Computed values

Compound  Space group  Theory  Result
VIn₃O₄  Imm2  HSE06  volume of the unit cell (16 atoms) 308.1 Å³
WNiLaNaO₆  P2₁  r2SCAN  volume of the conventional unit cell (Z = 2) 236.8 Å³
TaNb3P4  C2  PET-OMat-S+D3(BJ) (machine-learned potential)  unit cell volume 249.2 Å³; number of formula units Z 2; volume per atom 15.58 Å³
Zn₂CdS₃  R3m  r2SCAN  cell volume V (hexagonal axes) 385.6 Å³; number of atoms in the cell 18; volume per atom 21.42 Å³
SnAu₃Ag  C2/c  LDA  conventional cell volume (20 atoms) 354.8 Å³; volume per atom 17.74 Å³
Mg14AlSn  P-6m2  r2SCAN  unit cell volume (Z = 1) 353.3 Å³; volume per atom 22.08 Å³
CuAsO₄  I4₁md  PBEsol  unit cell volume (24 atoms) 232.5 Å³
BeCd₂HgTe₄  P2₁  r2SCAN+rVV10  volume of the conventional unit cell (Z = 10) 2482 Å³